Mo0.75V0.25 [Im-3m], disordered solid solution by r2SCAN -> average V–V nearest-neighbor distance 2.69 Å, average V–Mo nearest-neighbor distance 2.68 Å, average Mo–Mo nearest-neighbor distance 2.70 Å